DFT results

formula	symmetry	case	theory	result
Nb₆FeSn	#200	-	r²SCAN with spin–orbit coupling	Nb orbital moment for magnetization along the c axis 0.001 Bohr magnetons
Y₂GaBi	#63	-	r²SCAN+rVV10	Bi NQCC (absolute value) 23.6 MHz; highest nuclear quadrupole resonance frequency of bismuth 3.83 MHz
USn₃	#221	-	r2SCAN meta-GGA	largest local moment 2.49 Bohr magnetons; μ0M 0.00 T; abs((N_↑ − N_↓)/(N_↑ + N_↓)) at EF 0.00 %; energy advantage of parallel spin alignment over the best alternative arrangement -109 meV per magnetic atom
BiRuSe	#14	As substitutional on Se	r²SCAN with HSE06 band edges	(-/0) level relative to the valence band maximum 0.01 eV; (-/0) level's depth below the conduction band minimum 0.94 eV
Sc₈IrIn₂	#71	-	r2SCAN meta-GGA	average net Bader charge per Sc atom 1.17 e; average net Bader charge per Ir atom -3.92 e; average net Bader charge per In atom -2.72 e
Sb₂F₁₃	#2	-	r²SCAN+rVV10	N(EF) 0.52 per eV per atom
Ta₃Mo₂Fe	#123	-	r2SCAN meta-GGA	largest spin magnetic moment in an atom-centered sphere 1.83 Bohr magnetons
Fe2SeS3	Pm	-	r2SCAN meta-GGA	Fröhlich coupling constant α for electrons 0.300; Eb (electron polaron) 15 meV; electron polaron effective mass 2.0 m_0; dimensionless Fröhlich hole–phonon coupling constant 0.196; polaronic binding energy of a hole 9.5 meV; polaron effective mass mp* (holes) 0.86 m_0